Computed values

Calculations on monoclinic CaLa₂Au₈ in C2/m with r²SCAN yield a Ca 3d projected DOS at the Fermi level (states/eV per Ca atom) of 0.20, a La 5d projected DOS at the Fermi level (states/eV per La atom) of 0.51, a La 4f projected DOS at the Fermi level (states/eV per La atom) of 0.059 and an Au 5d projected DOS at the Fermi level (states/eV per Au atom) of 0.040. With r²SCAN, we obtain for hexagonal Sc₃Rh₂PdSn₃ in P6̄2m a Sc 3d projected DOS at the Fermi level (states/eV per Sc atom) of 0.32, a Rh 4d projected DOS at the Fermi level (states/eV per Rh atom) of 0.24, a Pd 4d projected DOS at the Fermi level (states/eV per Pd atom) of 0.054, a Sn 5s projected DOS at the Fermi level (states/eV per Sn atom) of 0.010 and a Sn 5p projected DOS at the Fermi level (states/eV per Sn atom) of 0.18. Calculations on hexagonal Ta₄CuGaC₂ in P6̄m2 with r²SCAN yield a Ta 5d projected DOS at the Fermi level (states/eV per Ta atom) of 0.64, a Cu 3d projected DOS at the Fermi level (states/eV per Cu atom) of 0.18, a Ga 4s projected DOS at the Fermi level (states/eV per Ga atom) of 0.006, a Ga 4p projected DOS at the Fermi level (states/eV per Ga atom) of 0.078 and a C 2p projected DOS at the Fermi level (states/eV per C atom) of 0.052. Calculations on orthorhombic Sc₂Pd₂Si₃ in Cmcm with r²SCAN yield a Sc 3d projected DOS at the Fermi level (states/eV per Sc atom) of 0.72, a Pd 4d projected DOS at the Fermi level (states/eV per Pd atom) of 0.32 and a Si 3p projected DOS at the Fermi level (states/eV per Si atom) of 0.32. Calculations on monoclinic La₆P₂N in P2₁/c with r2SCAN+rVV10 yield a La 5d projected DOS at the Fermi level (states/eV per La atom) of 0.83, a La 4f projected DOS at the Fermi level (states/eV per La atom) of 0.080, a P 3p projected DOS at the Fermi level (states/eV per P atom) of 0.097 and a N 2p projected DOS at the Fermi level (states/eV per N atom) of 0.10. With r²SCAN, we obtain for PtRh5Se8 in F-43m a Pt 5d projected DOS at the Fermi level (states/eV per Pt atom) of 0.59, a Rh 4d projected DOS at the Fermi level (states/eV per Rh atom) of 0.84 and a Se 4p projected DOS at the Fermi level (states/eV per Se atom) of 0.44. Calculations on LaAgSn in Pnma with r²SCAN yield a La 5d projected DOS at the Fermi level (states/eV per La atom) of 0.53, a La 4f projected DOS at the Fermi level (states/eV per La atom) of 0.036, an Ag 4d projected DOS at the Fermi level (states/eV per Ag atom) of 0.032, a Sn 5s projected DOS at the Fermi level (states/eV per Sn atom) of 0.005 and a Sn 5p projected DOS at the Fermi level (states/eV per Sn atom) of 0.14. Calculations on hexagonal MnIrGe in P6̄2m with r²SCAN yield a Mn 3d projected DOS at the Fermi level (states/eV per Mn atom) of 0.22, an Ir 5d projected DOS at the Fermi level (states/eV per Ir atom) of 0.44, a Ge 4s projected DOS at the Fermi level (states/eV per Ge atom) of 0.064 and a Ge 4p projected DOS at the Fermi level (states/eV per Ge atom) of 0.25.